DFT results

- Ti2Au3 (P4/nmm): DFT (LDA) net moment 0.20 μB/formula unit
- BaCdCr4O8 (Imm2): DFT-r2SCAN (remark: another spin order may be lower) net moment 11.98 μB/formula unit
- HgTa3S6 (Cmcm): DFT-r2SCAN net moment 0.00 μB/formula unit
- CsTlPb(CO3)AtF (R3m): DFT-r2SCAN net moment 0.00 μB/formula unit
- Na3Ag3Ga8 (Immm): DFT-r2SCAN net moment 0.00 μB/formula unit
- BiInO3 (Pna21): DFT-r2SCAN net moment 0.00 μB/formula unit
- TaOsC (P4/nmm): DFT-r2SCAN net moment 0.00 μB/formula unit
- monoclinic diarsenic tritelluride: r2SCAN+rVV10 net moment 0.00 μB/formula unit
- ScAl3N4 (Pm): r2SCAN+rVV10 net moment 0.00 μB/formula unit
- Ni21In2P6 (Fm-3m): DFT-r2SCAN net moment 0.00 μB/formula unit
- Re3Se2Te4 (P-6m2): v2-sregTM (remark: another spin order may be lower) net moment 2.35 μB/formula unit
- YAl3Se6 (P-31m): r2SCAN+rVV10 net moment 0.00 μB/formula unit
- Pt10CoNi (P2/m): mBEEF (remark: not the ground state) net moment 4.77 μB/formula unit
- ScB2C2 (Pbam): DFT-r2SCAN net moment 0.00 μB/formula unit
- TiNb3S6 (P6322): DFT-r2SCAN net moment 0.00 μB/formula unit
- BaCaMnZn2As2O2 (I4mm): DFT-HSE06 (remark: doubtful: the k-mesh, or the interpolation on it, may be too coarse; another spin order may be lower) net moment 4.92 μB/formula unit
- Ag6Sn3Ge4Si3P12 (R3): r2SCAN+rVV10 net moment 0.00 μB/formula unit
- La2GdAg (I4/mmm): DFT-PBEsol (remark: another spin order may be lower) net moment 7.53 μB/formula unit
- Ba2ScZrO5F (P4mm): DFT-HSE06 net moment 0.00 μB/formula unit
- AgTaWO6 (R3): r2SCAN+rVV10 net moment 0.00 μB/formula unit
- ScHfTi6N8 (Fm-3m): DFT-r2SCAN net moment 0.00 μB/formula unit
- BaTeS3 (Pnma): DFT-r2SCAN net moment 0.00 μB/formula unit
- Nb4Te3Br5 (P1): r2SCAN+D4 net moment 0.00 μB/formula unit
- H3O2 (C2/c): r2SCAN+rVV10 net moment 0.00 μB/formula unit